| Compound | Symmetry | Method | Result |
|---|---|---|---|
| Mn2InGaO6 | R3 | r²SCAN+U | average electron effective mass 1.40 m_e |
| BaSI | Immm | r2SCAN | E_f -1.96 eV per atom |